## SnCa₆O₈ (space group Fm3̄m, cubic), point defect V_Ca
HSE results
(2+/0) level relative to the valence band maximum: 0.83 eV
(2+/0) level's depth below the conduction band minimum: 4.07 eV
acceptor ionization energy (0/1-): 0.87 eV
(0/1-) level's depth below the conduction band minimum: 4.03 eV
(1-/2-) level relative to the valence band maximum: 1.15 eV
(1-/2-) level's depth below the conduction band minimum: 3.75 eV

## Mg2Ga2SeS4 (space group P-3m1), Zn on Ga's site
r2SCAN+rVV10 with HSE06 band edges results
acceptor ionization energy (0/1-): 0.16 eV
(0/1-) level's depth below the conduction band minimum: 1.18 eV

## ordered Ga₀.₈₇₅Al₀.₁₂₅As (space group F4̄3m, cubic), point defect Mg_Ga, 24g site at (0.0, 0.25, 0.25)
HSE results
acceptor ionization energy (0/1-): 0.04 eV
(0/1-) level's depth below the conduction band minimum: 1.43 eV

## MgSeO3 (space group Pnma), Fe on Mg's site
r2SCAN with HSE06 band edges results
(1+/0) level relative to the valence band maximum: 1.89 eV
donor ionization energy (1+/0): 3.73 eV
(0/4-) level relative to the valence band maximum: 4.38 eV
(0/4-) level's depth below the conduction band minimum: 1.24 eV

## Tb₂BaS₄ (space group Pnma, orthorhombic), point defect K_Ba
HSE results
remark: 4f levels left out
(1+/1-) level relative to the valence band maximum: 0.31 eV
(1+/1-) level's depth below the conduction band minimum: 2.26 eV

## GaLaSrO₄ (space group I4mm, tetragonal), point defect Hᵢ
r2SCAN with HSE06 band edges results
(1+/1-) level relative to the valence band maximum: 3.36 eV
(1+/1-) level's depth below the conduction band minimum: 1.43 eV

## amorphous Y₂O₃, point defect Mgᵢ, mean across sites
HSE results
remark: this method failed its lab check; a learned potential made the glass
(2+/1+) level relative to the valence band maximum: 4.47 eV
(2+/1+) level's depth below the conduction band minimum: 0.73 eV
(1+/0) level relative to the valence band maximum: 4.44 eV
donor ionization energy (1+/0): 0.75 eV
(2+/0) level relative to the valence band maximum: 4.46 eV
(2+/0) level's depth below the conduction band minimum: 0.74 eV

## In₂SrS₄ (space group Fddd, orthorhombic), point defect Inᵢ
HSE results
remark: further charges may be stable
(3+/1+) level relative to the valence band maximum: 0.88 eV
(3+/1+) level's depth below the conduction band minimum: 2.34 eV
(1+/0) level relative to the valence band maximum: 3.17 eV
donor ionization energy (1+/0): 0.04 eV

## SnBaF₆ (space group R3̄, rhombohedral), point defect V_F
r2SCAN with HSE06 band edges results
(1+/0) level relative to the valence band maximum: 5.30 eV
donor ionization energy (1+/0): 2.55 eV
acceptor ionization energy (0/1-): 5.71 eV
(0/1-) level's depth below the conduction band minimum: 2.14 eV

## Ca₅B₃O₉F (space group Cm, monoclinic), point defect Li_Ca, site 4b, x/a = 0.23, y/b = 0.18, z/c = 0.64
r2SCAN with HSE06 band edges results
remark: further charges may be stable
acceptor ionization energy (0/1-): 1.72 eV
(0/1-) level's depth below the conduction band minimum: 4.33 eV

## Ag2Zr(SeO3)2F2 (space group Cmce), O vacancy, site 16g at 0.18 0.07 0.49
HSE results
remark: further charges may be stable
(2+/1+) level relative to the valence band maximum: 0.76 eV
(2+/1+) level's depth below the conduction band minimum: 3.00 eV
(1+/0) level relative to the valence band maximum: 1.67 eV
donor ionization energy (1+/0): 2.09 eV

## CdCu₂SiSeS₃ (space group Cm, monoclinic), point defect F_S, site 4b, x/a = 0.36, y/b = 0.28, z/c = 0.23
HSE results
(1+/0) level relative to the valence band maximum: 1.91 eV
donor ionization energy (1+/0): 0.18 eV
acceptor ionization energy (0/1-): 1.98 eV
(0/1-) level's depth below the conduction band minimum: 0.11 eV